DFT results

compound, symmetry, system, method, remark, result
Ni2TaBO6, "Pnma, orthorhombic", temperature: 300, Boltzmann equation in r2SCAN+U, -, "mean relative phonon linewidth at 300 K (r2SCAN+U) 1.3 %; proportion of κ_lat due to intermode phonon tunnelling at 300 K (Boltzmann transport, r²SCAN+U) 3.82 %"
PdAu2Sn4, "R-3m, rhombohedral", -, DFT-r2SCAN, -, "hyperbolic window width 0.00 eV; mean ε2 over 800–2500 nm (interband only, no Drude term) 47"
CrB(010)/ScNbO4(110), -, -, r2SCAN+rVV10, this method failed a lab check: work of separation, work of separation W_sep 2.31 J m⁻²
Sc3Os3Ge2Si, P-62m, -, DFT (LDA), -, "near-Fermi-level density of states (DOS, window half-width ≈ 0.2 eV) 0.257 states/eV per atom"
Sr3CaHf4O12, Pm, -, DFT-r2SCAN, -, "bulk/shear modulus ratio 1.72; longitudinal acoustic velocity 6.29 km/s; shear wave velocity 3.60 km/s; mean acoustic wave velocity 4.00 km/s; Debye characteristic temperature 501 K; κL,min 1.3 W/m·K"
ScGe2BiTe5, "R3m, rhombohedral", -, rev-vdW-DF2, -, "near-Fermi-level density of states (DOS, window half-width ≈ 0.4 eV) 0.235 states/eV per atom"
Sc4PtSnO, "Cmcm, orthorhombic", 119Sn Mössbauer spectrum, DFT-r2SCAN, -, "δIS (Sn, rel. to CaSnO3 or SnO2) 1.80 mm/s; Sn quadrupole splitting 0.34 mm/s; principal component of the electric field gradient at the tin site -4.08 ×10²¹ V/m²; electric field gradient asymmetry η at the tin nucleus 0.16"
NbP(101)/BeS(110), -, -, r2SCAN+rVV10, -, shortest nearest-neighbor distance across the interface 2.10 angstrom; dipole-induced potential shift at the interface 0.23 eV